When ruthenium aluminum silicide (Ru3Al2Si3) in P-1 is calculated with r2SCAN + spin-orbit coupling, the spin splitting of the valence band is 0.00 meV, the coefficient α of the SOC-induced valence-band spin splitting is 0.00 eV Å, the SOC-induced conduction-band spin splitting is 0.00 meV and the coefficient α of the linear-in-k spin splitting in the conduction band is 0.00 eV Å.
When CB electrons in rubidium copper palladium selenide (RbCuPdSe5) in P21/m is calculated with r2SCAN + spin-orbit coupling (remark: The undoped crystal's own electrons and holes change the coefficient by 10 μV/K or more up to 10¹⁸ per cm³ at 900 K, and the second set's often at heavier doping and lower temperature too. Those values hang on the gap, and on giving electrons and holes the same relaxation time. r2SCAN usually makes a gap too narrow. HSE06 gives these bands a gap of 1.75 eV), the peak relaxation-time-normalized power factor at room temperature is 6.0 ×10¹⁰ W/(m K² s), the peak relaxation-time-normalized power factor at 600 K is 13 ×10¹⁰ W/(m K² s) and the peak relaxation-time-normalized power factor at 900 K is 19 ×10¹⁰ W/(m K² s).
We ran r2SCAN on barium iron phosphide (BaFe2P4) in I4/mmm and found that its intraband plasma frequency is 2.72 eV, its RMS Fermi velocity is 2.66 ×10⁵ m/s, its electrical resistivity times electron MFP is 21.2 ×10⁻¹⁶ Ω m², its plasma frequency along the direction where it is lowest is 2.55 eV, its Drude plasma energy (maximum over directions) is 2.81 eV and its figure of merit ρλ along the optimal transport axis is 19.2 ×10⁻¹⁶ Ω m².
When the C_{O} defect in zircon-type ScPO4 in I41/amd is calculated with DD-RSH-CAM (remark: further charges may be stable), the (0/-1) defect level above the top of the valence band is 5.08 eV, the (0/-1) defect level below the bottom of the conduction band is 3.79 eV, the (-1/-2) defect level above the top of the valence band is 6.22 eV and the (-1/-2) defect level below the bottom of the conduction band is 2.66 eV.